Formula & Space group & Method & Remark & Magnetic moment [μB/formula unit] \\
\hline
RhCo7 & C2/m & GGA-PBEsol & another spin order may be lower & 12.27 \\
Sc3MgIr2 & No. 123 & r²SCAN & - & 0.00 \\
Cu4CoSnSiS7 & P1 & HSE & not the ground state & 3.00 \\
InAlO2 & No. 166 & r²SCAN & - & 0.00 \\
CoCu3Al4 & No. 123 & r²SCAN & - & 0.00 \\
RhCo4 & No. 87 & r²SCAN & - & 8.37 \\
Cr2GaC & No. 12 & HSE & another spin order may be lower & 5.58 \\
Ag6Ga5 & No. 8 & r²SCAN & - & 0.00 \\
Mg2Pt9Ir & No. 123 & HISS & doubtful & 4.79 \\
CoMnTi2O6 & No. 1 & r²SCAN+U & - & 2.0 \\
Pb2EuI6 & No. 166 & r²SCAN+rVV10 & the magnetic order is undecided & 7.00 \\
NaCl3 & Pnma & r²SCAN & - & 0.00 \\
rock-salt NpSb & - & HSE & - & 3.87 \\
Co2MnSe4 & C2/m & r²SCAN & - & 5.00 \\
TlTaS3 & Pnma & HSE06+D3 & - & 0.00 \\
FeCoAl & No. 194 & PBEsol+SOC & another spin order may be lower & 3.07 \\
Ni2HfGa & No. 194 & revTPSS & - & 0.00 \\
CdIn4Sb4S & R3m & HSE06+D3 & - & 0.00 \\
LiSr2F4 & No. 160 & r²SCAN & - & 0.00 \\
Sr3SbO & No. 221 & r²SCAN & - & 0.00 \\
TbCoO3 & Pnma & r²SCAN & 4f moments left out & 0.00 \\
Ti2FeAl3 & P63/mmc & GGA-PBEsol & - & 0.00 \\
monazite CePO4 & - & revPBE+D3 & - & 1.00 \\
Na2CdS2 & Ibam & r²SCAN & - & 0.00 \\